HSE06 run on NH4CuCl2 [I-4] finished: theoretical E_gap = 3.66 eV
r2SCAN run on NaTa2S4 [Pmm2] finished: crystallographic density D_x = 5.97 g cm⁻³, cohesive energy E_c = 5.49 eV atom⁻¹, DOS at E_F = 0.34 per eV per atom
r2SCAN run on silver(II) oxide (AgO) [P21/c] finished: crystallographic density D_x = 7.60 g cm⁻³, cohesive energy E_c = 3.01 eV atom⁻¹; vs observed: density 7.44 g/cm³ (293 K)
r2SCAN run on MgAu2Ga [P63/mmc] finished: spin polarization P of the electric current (P < 0 for minority spin) = 0.0 %, smallest principal plasma frequency = 4.25 eV, maximum plasma frequency over all directions = 7.30 eV, resistivity scaling figure of merit ρ_0 × λ = 14.3 10⁻¹⁶ Ω m², ρλ figure of merit along the optimum axis = 11.5 10⁻¹⁶ Ω m², (ρλ)_max (worst axis) = 27.4 10⁻¹⁶ Ω m²
r2SCAN run on YFe4B8 [Fmmm] finished: average volume per atom = 9.2 Å3/atom
PBEsol run on MgTa3C4 [R-3m] finished: crystallographic density D_x = 11.45 g cm⁻³, DOS at E_F = 0.29 per eV per atom
r2SCAN run on Sc2NiRh5B2 [P4/mbm] finished: crystallographic density D_x = 8.81 g cm⁻³, energy above the lowest-energy combination of other phases = 17 meV/atom, cohesive energy E_c = 5.98 eV atom⁻¹, DOS at E_F = 0.47 per eV per atom
r2SCAN+rVV10 run on NaBa2GdTe4 [I-42d] finished: theoretical E_gap = 1.82 eV
PBE+D3(BJ) run on 2H-tin disulfide [P-3m1], isolated sheet, 2-layer slab finished: cleaving energy = 0.33 J/m2
PBE run on TaO2I2 [I4/mmm] finished: crystallographic density D_x = 5.33 g cm⁻³, energy above the lowest-energy combination of other phases = 177 meV/atom, cohesive energy E_c = 4.93 eV atom⁻¹, DOS at E_F = 0.96 per eV per atom
r2SCAN+rVV10 run on Cs3BP2 [C2/c] finished: pressure coefficient of the mean refractive index = 40.73 10⁻³ per GPa, max. stress optical coefficient (SOC) = 32.78 per TPa, max. AOFM for longitudinal acoustic waves = 72 10⁻¹⁵ s³/kg, maximum n⁷p²/(ρv) for Brillouin scattering = 1182.2 10⁻⁹ m² s/kg
PBE0 run on indium nitride (InN), (0001)-plane biaxial strain: +1.2% (remark: doubtful: the step to a band edge, which was taken from another method's bands, may not hold here) finished: theoretical E_gap = 1.35 eV; vs observed: unstrained InN (P63mc): band gap 0.7 eV (approximate)